barium tantalum vanadium oxide BaTa2V2O11 [No. 166] by r2SCAN with independent particles and HSE06's gap → Abbe number 23.1, spread of the onset of absorption between polarisations 0.34 eV, electronic permittivity by independent particles 4.01, limiting solar efficiency of a film 30 nm thick 0.0 %, absorption coefficient at 589 nm 0.00 per μm
Cs2NaNbSe4 [Fddd] by r2SCAN+rVV10 with independent particles and HSE06's gap → Abbe number 8.0, spread of the onset of absorption between polarisations 0.22 eV, electronic permittivity by independent particles 4.39, limiting solar efficiency of a film 500 nm thick 4.3 %, absorption coefficient at 589 nm 0.00 per μm